Calculated properties

With PET-OMat-S (machine-learned potential), we obtain for Ge1 Si1 Ta1 (P4/nmm, #129) a V/N of 16 Å³ per atom.

With PBE+D3, we obtain for Ge1 Li2 Pb1 S4 (I4̄, #82) (under biaxial strain of -3% in the (001) plane) an average electron effective mass of 0.86 m_e.